r²SCAN+D4 gives Cd8 Lu1 S9 (space group R3m) (far configuration) (remark: doubtful) an energy of the pair relative to the two isolated defects of 0.310 eV.